Calculated properties

rhombohedral Fe<sub>2</sub>Co<sub>2</sub>Al (R-3m, rhombohedral) by r2SCAN meta-GGA → unit cell volume (hexagonal axes, 30 atoms) 344.1 Å³
orthorhombic Si<sub>5</sub>Ge<sub>4</sub>Sn (Imm2, orthorhombic) by GFN1-xTB (tight binding) → unit-cell volume 474.7 Å³, number of formula units Z 2
hexagonal Y<sub>3</sub>CF<sub>5</sub> (P-62m, hexagonal) by SevenNet-l3i5 (machine-learned potential) → cell volume (9 atoms) 129.6 Å³, volume per atom 14.40 Å³
tetragonal NaLiB<sub>2</sub>O<sub>4</sub> (I-4, tetragonal) by DFT (PBE) → conventional cell volume (48 atoms) 389.8 Å³
ZnV7O17 (P-1) by r2SCAN meta-GGA → volume of the unit cell (50 atoms) 709.5 Å³
rhombohedral LiLa<sub>2</sub>Pt<sub>3</sub> (R-3m, rhombohedral) by DFT (PBE) → volume of the unit cell (hexagonal axes) 356.9 Å³, number of formula units Z 3
Sc2CdGeO5 (P3m1) by r2SCAN+rVV10 → cell volume (Z = 1) 115.5 Å³
Ta8Ge3C (P422) by r2SCAN meta-GGA → conventional cell volume (12 atoms) 189.7 Å³